Simulation summary

| crystal | space group | system | method | result |
|---|---|---|---|---|
| SrDy2S4 | Pnma | - | r²SCAN | maximum phonon frequency 352 cm-1; zone-center wavenumber ν_LO of the highest longitudinal mode 352 cm-1; mean phonon frequency 175 cm-1; Debye temperature from the first moment of the phonon density of states 336 K; largest frequency gap in the phonon band structure 20 cm-1; zero-point vibrational energy 32.5 meV/atom |
| orthorhombic CaSeO4 | Cmce, No. 64 | neutral selenium vacancy (VSe), Se-rich regime | r²SCAN | change in net magnetisation 0.0 μ_B |
| monoclinic C4H10SeSn | P2_1/c, No. 14 | - | r²SCAN+rVV10 | barycentre of the filled part of the H 1s band referenced to the valence band edge E_v -5.62 eV; number of electrons in occupied 4p states per Se atom 4.1; barycentre of the filled part of the Se 4p band referenced to the valence band edge E_v -2.73 eV |
| GeH3Cl | Cmc21 | - | r²SCAN+rVV10 | compression modulus 9 GPa |
| tetragonal Li2RbPS4 | I-42m, No. 121 | - | GGA-PBEsol | lowest optical phonon frequency at Γ (imaginary shown as negative) 65.37 cm-1; average ε_∞ 4.217; orientationally averaged refractive index in the long-wavelength limit 2.054; birefringence Δn (n_e − n_o) 0.013 |
| tetragonal Ag6InAl | P4/mmm, No. 123 | - | r²SCAN | zz component of the In electric-field-gradient tensor in its principal axis system 1.40 ×10²¹ V/m²; asymmetry parameter of the electric field gradient at In 0.00; modulus of the indium nuclear quadrupole coupling e²Qq/h 26.2 MHz; maximum indium nuclear quadrupole resonance (NQR) frequency 4.37 MHz; zz component of the Al electric-field-gradient tensor in its principal axis system 0.08 ×10²¹ V/m²; asymmetry parameter of the electric field gradient at Al 0.00 |
| monoclinic PbZrCl6 | C2/m, No. 12 | - | r²SCAN+rVV10 shifted to the HSE06 gap | direct optical absorption onset E_onset at 1 μm⁻¹ 4.09 eV; theoretical optical absorption onset relative to E_g 0.03 eV; direct optical absorption onset E_onset at 10 μm⁻¹ 4.18 eV; α at 589 nm (direct transitions only) 0.00 per μm; limiting efficiency of a 0.5-micrometre-thick solar cell based on the direct absorption spectrum 0.0 % |
| rhombohedral Hf2Fe9Al8 | R-3m, No. 166 | - | r²SCAN | d ln μ/d ln V of the magnetic moment μ 1.41; bulk modulus B 124 GPa |
| orthorhombic Ta3MoSnP3 | Amm2, No. 38 | - | HSE | theoretical E_g 0.00 eV |
| orthorhombic PdZn4 | Cmmm, No. 65 | - | r²SCAN | ε′(633 nm) -16; dielectric loss factor ε″ at 633 nm wavelength 24 |
| orthorhombic SnGeSeS | Pmc2_1, No. 26 | - | r²SCAN+rVV10 | density 5.23 g cm⁻³; decomposition energy (negative if stable) 15 meV/atom; cohesion energy 3.70 eV/atom |
| sodium chloride (100) [Fm-3m]/manganese telluride (10-12) [P6_3/mmc] interface | - | - | r²SCAN+rVV10 with HSE06 band edges | valence band offset ΔE_v (positive if lower in MnTe) -4.37 eV; conduction band offset ΔE_c (positive if lower in MnTe) 1.25 eV |
| tetragonal Sr3In2O5F2 | I4/mmm, No. 139 | - | r²SCAN+SOC | valence-band spin splitting 0.00 meV; linear spin-splitting coefficient for holes 0.00 eV Å; spin splitting Δ_CB 0.00 meV; CB spin-splitting coefficient α 0.00 eV Å |
| beta-Si3N4 | - | sodium substitutional on silicon (NaSi) | DD-RSH-CAM | ε(-/0) − E_v 1.81 eV; E_c − ε(-/0) 5.10 eV; ε(2-/-) − E_v 2.57 eV; E_c − ε(2-/-) 4.35 eV; ε(3-/2-) − E_v 3.07 eV; E_c − ε(3-/2-) 3.84 eV |
| trigonal BiAlV2O8 | P-3m1, No. 164 | - | r²SCAN shifted to the HSE06 gap | static refractive index n(0) 2.12; clamped-ion dielectric permittivity ε(∞) 4.47; 589 nm refractive index 2.19; Δn(λ → ∞) 0.067; birefringence value (Δn) at λ = 589 nm 0.051; V-number 21 |
| triclinic Pd2CuAg3 | P-1, No. 2 | - | r²SCAN | shortest Cu–Ag bond length 2.68 Å; shortest Pd–Cu bond length 2.69 Å; shortest Pd–Ag bond length 2.74 Å |
| orthorhombic Mn2Co3Tl | Cmmm, No. 65 | - | GGA-PBEsol | longitudinal sound speed in the polycrystalline material 5.159 km/s; polycrystalline shear wave velocity 2.693 km/s; elastic Debye temperature θ_D 385.8 K |
| triclinic C17H18N4S | P-1, No. 2 | - | r²SCAN+rVV10 | conduction-band density-of-states effective mass 4.0 m0; effective density of states in the conduction band at room temperature 2e+20 cm⁻³; energy difference between the first and second conduction bands 0.09 eV; effective mass of holes 14 m0; effective hole mass for density of states calculations 8.7 m0; 300 K effective density of valence-band states N_V 6.4e+20 cm⁻³ |
| tetragonal Mn3Co4Pb | P4/mmm, No. 123 | - | SOGGA | density of states within about 0.2 eV of the Fermi energy 0.706 states/eV per atom; electron spin polarization in an energy window around E_F 93.16 %; largest atomic spin magnetic moment 3.035 μ_B |
| orthorhombic Zn3SeTe2 | C222, No. 21 | - | HLE17 | theoretical E_g 0.89 eV |
| orthorhombic YFeIr | Imma, No. 74 | - | r²SCAN | ω_p 3.87 eV; rms electron group velocity at E_F 4.26 ×10⁵ m/s; ρλ 15.0 ×10⁻¹⁶ Ω m²; lowest Drude plasma frequency 3.78 eV; plasma frequency along the direction where it is highest 4.00 eV; best-axis ρλ 13.6 ×10⁻¹⁶ Ω m² |
| orthorhombic CaLaNi2In4 | Amm2, No. 38 | - | r²SCAN | compression modulus 68 GPa |
| KCr3S3 | P63/m | - | HSE | theoretical E_g 1.87 eV |
| Gd16Ir4In4O | F-43m | - | r²SCAN | elastic shear modulus 30.7 GPa; Young's modulus 80.3 GPa; Poisson's ratio 0.31; density 9.65 g cm⁻³; bulk modulus B 68.8 GPa; A_U 0.01 |
| rhombohedral La6CoIr2Pt | R3, No. 146 | - | r²SCAN | electronic density of states at the Fermi level N(E_F) 0.67 per eV per atom |
| K2PdO2 | Immm | - | r²SCAN | compression modulus 64 GPa |
| TaNbO2N2 | C2/m | at 600 K | r²SCAN | median phonon MFP for thermal transport 16 nm; median heat-carrier speed 3.0 km/s; median relaxation time of heat-carrying phonons 4.0 ps |
| trigonal PdNi2 (10-10) surface | P-3m1, No. 164 | thickness t = 6.7 Å | r²SCAN | specific surface energy 1.85 J/m2 |
| CaIrO4 | P21 | neutral Ir vacancy, Ir-rich | r²SCAN | formation enthalpy 6.01 eV |
| monoclinic Cs2Ga2BiAsO | Cm, No. 8 | - | HSE | alloy formation enthalpy from the C2/m parent compounds Cs2Ga2As2O and Cs2Ga2Bi2O 26.95 meV/atom |
| orthorhombic Cs3TiF6 | Immm, No. 71 | - | r²SCAN+U | total magnetic moment per atom 0.10 μB/atom |
| Ag5InSn | P4/mmm | - | r²SCAN | width of the hyperbolic region 0.00 eV; ⟨ε_2^inter⟩ (800–2500 nm) 25 |